compound, symmetry, theory, result
NaMg4CuAg4, P4/m, r²SCAN, unit-cell volume 182.3 Å³; number of formula units Z 1
CuPtCo2O4, P2/m, r²SCAN, unit-cell volume 80.28 Å³; number of atoms in the cell 8
InGa3BSb5, R3m, r²SCAN, "unit-cell volume (hexagonal axes, 30 atoms) 837.0 Å³"
CoAgTe4, P2/m, BEEF-vdW, unit-cell volume (Z = 1) 159.5 Å³
B2Al2N3As, Cmm2, MS1, unit-cell volume (Z = 2) 166.2 Å³; volume per atom 10.39 Å³
Pt2Te2ClF3, P1, rVV10, unit-cell volume 165.3 Å³; number of atoms in the cell 8
Al16P8I13Br11, P1, r²SCAN, unit-cell volume (48 atoms) 1472 Å³; volume per atom 30.66 Å³
ScSn2NbO6, R3, r²SCAN+rVV10, unit-cell volume (hexagonal axes) 490.5 Å³; number of atoms in the cell 30
A15 niobium-germanium, Pm-3n, PBE+D3, unit-cell volume 132.6 Å³; number of formula units Z 2
La2Ir2Al2Ga, C2/m, r²SCAN, unit-cell volume 292.0 Å³; number of formula units Z 2; volume per atom 20.86 Å³
Ga2Al2P3Sb, P3m1, SevenNet-0 (machine-learned potential), unit-cell volume 180.8 Å³; number of formula units Z 1
trirutile-type lithium hexafluoromolybdate(IV), -, r²SCAN+U, unit-cell volume (18 atoms) 199.1 Å³; volume per atom 11.06 Å³